{"compound": "intermetallic CsPd2Bi2", "space_group": "No. 139", "method": "DFT-r2SCAN", "volume [Å³/atom]": 31.8}
{"compound": "ordered AlAs0.2Sb0.8 (11-20)", "space_group": "No. 160", "system": "8.6 Å slab", "method": "PBE+D3(BJ)", "remark": "doubtful: it includes the strain energy of another functional's geometry", "surface energy [J/m2]": 0.77}